Crystal & Space group & Functional & Result \\
\hline
K2Lu(CO3)(PO4) & P21/m & r²SCAN & field gradient Vzz (K) -1.34 ×10²¹ V/m²; field gradient's asymmetry (K) 0.71; quadrupole coupling size (K) 1.96 MHz; highest NQR line (K) 1.06 MHz; field gradient Vzz (Lu) 6.39 ×10²¹ V/m²; field gradient's asymmetry (Lu) 0.57 \\
Y2MgAu4In & P4/mmm & r²SCAN & field gradient Vzz (Mg) -0.04 ×10²¹ V/m²; field gradient Vzz (In) 1.26 ×10²¹ V/m²; field gradient's asymmetry (In) 0.00; quadrupole coupling size (In) 23.4 MHz; highest NQR line (In) 3.91 MHz \\
La2Mg6Zn3 & P-62m & r²SCAN & field gradient Vzz (La) -3.82 ×10²¹ V/m²; field gradient's asymmetry (La) 0.00; quadrupole coupling size (La) 19.0 MHz; highest NQR line (La) 4.08 MHz; field gradient Vzz (Zn) -1.83 ×10²¹ V/m²; field gradient's asymmetry (Zn) 0.14 \\
Y2Mg3Pd2 & C2/m & r²SCAN & field gradient Vzz (Y) -3.11 ×10²¹ V/m²; field gradient's asymmetry (Y) 0.54; field gradient Vzz (Pd) 5.58 ×10²¹ V/m²; field gradient's asymmetry (Pd) 0.72; quadrupole coupling size (Pd) 89.0 MHz; highest NQR line (Pd) 24.7 MHz \\
La6GeSi2Br3 & C2/m & r²SCAN+rVV10 & field gradient Vzz (Ge) 2.74 ×10²¹ V/m²; field gradient's asymmetry (Ge) 0.02; quadrupole coupling size (Ge) 13.0 MHz; highest NQR line (Ge) 2.16 MHz; field gradient Vzz (Si) 0.97 ×10²¹ V/m²; field gradient's asymmetry (Si) 0.01 \\
Fe5Si & P4/mmm & r²SCAN & field gradient Vzz (Si) -1.45 ×10²¹ V/m²; field gradient's asymmetry (Si) 0.00 \\
ScCuGa5 & P4/mmm & r²SCAN & field gradient Vzz (Sc) -0.86 ×10²¹ V/m²; field gradient's asymmetry (Sc) 0.00; quadrupole coupling size (Sc) 4.58 MHz; highest NQR line (Sc) 0.982 MHz; field gradient Vzz (Cu) 0.43 ×10²¹ V/m²; field gradient's asymmetry (Cu) 0.00 \\
La5Co2In & Immm & r²SCAN & field gradient Vzz (Co) -2.20 ×10²¹ V/m²; field gradient's asymmetry (Co) 0.78; quadrupole coupling size (Co) 22.3 MHz; highest NQR line (Co) 4.47 MHz; field gradient Vzz (In) 10.8 ×10²¹ V/m²; field gradient's asymmetry (In) 0.65 \\
ZrCr5P3 & P21/m & r²SCAN & field gradient Vzz (Zr) -4.14 ×10²¹ V/m²; field gradient's asymmetry (Zr) 0.01; quadrupole coupling size (Zr) 17.6 MHz; highest NQR line (Zr) 5.28 MHz \\
BaRh4O8 & R-3m & r²SCAN & field gradient Vzz (Ba) -15.7 ×10²¹ V/m²; field gradient's asymmetry (Ba) 0.02; quadrupole coupling size (Ba) 89.7 MHz; highest NQR line (Ba) 44.8 MHz \\
Sc3Hf2Zr3 & Immm & r²SCAN & field gradient Vzz (Hf) 4.21 ×10²¹ V/m²; field gradient's asymmetry (Hf) 0.19; quadrupole coupling size (Hf) 343 MHz; highest NQR line (Hf) 73.2 MHz \\
HfCu6Ga6 & Immm & r²SCAN & field gradient Vzz (Hf) 3.93 ×10²¹ V/m²; field gradient's asymmetry (Hf) 0.89; quadrupole coupling size (Hf) 320 MHz; highest NQR line (Hf) 62.8 MHz \\
Rb2VS3 & C2/m & r²SCAN+rVV10 & field gradient Vzz (V) 5.47 ×10²¹ V/m²; field gradient's asymmetry (V) 0.63; quadrupole coupling size (V) 6.88 MHz; highest NQR line (V) 1.41 MHz \\
KAmPo2 & R-3m & r²SCAN+rVV10 & field gradient Vzz (K) -0.69 ×10²¹ V/m²; field gradient's asymmetry (K) 0.00; quadrupole coupling size (K) 1.00 MHz; highest NQR line (K) 0.500 MHz; field gradient Vzz (Po) 2.51 ×10²¹ V/m²; field gradient's asymmetry (Po) 0.00 \\
Sc3ZnAl3 & Imm2 & r²SCAN & field gradient Vzz (Zn) 5.07 ×10²¹ V/m²; field gradient's asymmetry (Zn) 0.09; quadrupole coupling size (Zn) 14.9 MHz; highest NQR line (Zn) 4.48 MHz \\
LiVTe2 & C2/m & r²SCAN & field gradient Vzz (Li) -0.03 ×10²¹ V/m²; field gradient Vzz (V) -5.22 ×10²¹ V/m²; field gradient's asymmetry (V) 0.76; quadrupole coupling size (V) 6.56 MHz; highest NQR line (V) 1.32 MHz; field gradient Vzz (Te) 10.2 ×10²¹ V/m² \\
Er3Ni6Al2 & Im-3m & r²SCAN & field gradient Vzz (Ni) -3.10 ×10²¹ V/m²; field gradient's asymmetry (Ni) 0.13; quadrupole coupling size (Ni) 12.2 MHz; highest NQR line (Ni) 6.09 MHz; field gradient Vzz (Al) 2.21 ×10²¹ V/m²; field gradient's asymmetry (Al) 0.00 \\
K2Na2Eu4Ta2O13 & C2/c & r²SCAN & field gradient Vzz (K) 1.44 ×10²¹ V/m²; field gradient's asymmetry (K) 0.63; quadrupole coupling size (K) 2.11 MHz; highest NQR line (K) 1.12 MHz; field gradient Vzz (Na) 0.69 ×10²¹ V/m²; field gradient's asymmetry (Na) 0.26 \\
Tl2PuBr6 & P-31m & r²SCAN+rVV10 & field gradient Vzz (Tl) 4.68 ×10²¹ V/m²; field gradient's asymmetry (Tl) 0.00; field gradient Vzz (Br) 9.49 ×10²¹ V/m²; field gradient's asymmetry (Br) 0.04; quadrupole coupling size (Br) 70.8 MHz; highest NQR line (Br) 35.4 MHz \\
CaAu2Al & Pnma & r²SCAN & field gradient Vzz (Ca) -1.27 ×10²¹ V/m²; field gradient's asymmetry (Ca) 0.17; quadrupole coupling size (Ca) 1.25 MHz; highest NQR line (Ca) 0.268 MHz; field gradient Vzz (Al) 2.11 ×10²¹ V/m²; field gradient's asymmetry (Al) 0.06 \\
Cs2LaCeSe4 & P-3m1 & r²SCAN+rVV10 & field gradient Vzz (Cs) -12.4 ×10²¹ V/m²; field gradient's asymmetry (Cs) 0.00; quadrupole coupling size (Cs) 1.02 MHz; highest NQR line (Cs) 0.220 MHz; field gradient Vzz (La) 4.10 ×10²¹ V/m²; field gradient's asymmetry (La) 0.00 \\
Tl3SeAt & R-3m & r²SCAN+rVV10 & field gradient Vzz (Tl) -22.5 ×10²¹ V/m²; field gradient's asymmetry (Tl) 0.90; field gradient Vzz (Se) 5.66 ×10²¹ V/m²; field gradient's asymmetry (Se) 0.00; field gradient Vzz (At) -29.7 ×10²¹ V/m²; field gradient's asymmetry (At) 0.00 \\
Sc3Zn4Ge2 & P-62m & r²SCAN & field gradient Vzz (Sc) -1.68 ×10²¹ V/m²; field gradient's asymmetry (Sc) 0.61; quadrupole coupling size (Sc) 8.95 MHz; highest NQR line (Sc) 1.84 MHz; field gradient Vzz (Ge) -9.01 ×10²¹ V/m²; field gradient's asymmetry (Ge) 0.00 \\
CaLa2Sb2 & P4/mbm & r²SCAN+rVV10 & field gradient Vzz (Ca) -0.54 ×10²¹ V/m²; field gradient's asymmetry (Ca) 0.00; quadrupole coupling size (Ca) 0.533 MHz; highest NQR line (Ca) 0.114 MHz; field gradient Vzz (La) -8.55 ×10²¹ V/m²; field gradient's asymmetry (La) 0.37 \\
C8H6CuN8 & C2/c & r²SCAN+rVV10 & field gradient Vzz (Cu) -12.5 ×10²¹ V/m²; field gradient's asymmetry (Cu) 0.31; quadrupole coupling size (Cu) 66.5 MHz; highest NQR line (Cu) 33.8 MHz \\
MgMn2Au8 & C2/m & r²SCAN & field gradient Vzz (Mg) -0.23 ×10²¹ V/m²; field gradient's asymmetry (Mg) 0.77; quadrupole coupling size (Mg) 1.10 MHz; highest NQR line (Mg) 0.303 MHz; field gradient Vzz (Mn) -0.71 ×10²¹ V/m²; field gradient's asymmetry (Mn) 0.87 \\
ordered TlSr0.5Ca0.5F3 & P21/c & r²SCAN & field gradient Vzz (Ca) -0.79 ×10²¹ V/m²; field gradient's asymmetry (Ca) 0.90; quadrupole coupling size (Ca) 0.778 MHz; highest NQR line (Ca) 0.152 MHz \\
BaPt3GeP & Cmcm & r²SCAN & field gradient Vzz (Ba) 5.07 ×10²¹ V/m²; field gradient's asymmetry (Ba) 0.47; quadrupole coupling size (Ba) 28.9 MHz; highest NQR line (Ba) 15.0 MHz; field gradient Vzz (Ge) 8.83 ×10²¹ V/m²; field gradient's asymmetry (Ge) 0.49 \\
CaNi3B2 & P6/mmm & r²SCAN & field gradient Vzz (Ca) 5.68 ×10²¹ V/m²; field gradient's asymmetry (Ca) 0.00; quadrupole coupling size (Ca) 5.60 MHz; highest NQR line (Ca) 1.20 MHz; field gradient Vzz (Ni) 1.43 ×10²¹ V/m²; field gradient's asymmetry (Ni) 0.00 \\
LaAs5 & P21/m & r²SCAN & field gradient Vzz (La) -8.44 ×10²¹ V/m²; field gradient's asymmetry (La) 0.79; quadrupole coupling size (La) 42.0 MHz; highest NQR line (La) 8.41 MHz \\
Mg2RhBi & P4/mmm & r²SCAN & field gradient Vzz (Bi) -19.7 ×10²¹ V/m²; field gradient's asymmetry (Bi) 0.00; quadrupole coupling size (Bi) 201 MHz; highest NQR line (Bi) 33.4 MHz \\
Cs6Au5I & C2/m & r²SCAN & field gradient Vzz (I) -0.36 ×10²¹ V/m²; field gradient's asymmetry (I) 0.11; quadrupole coupling size (I) 6.01 MHz; highest NQR line (I) 1.80 MHz \\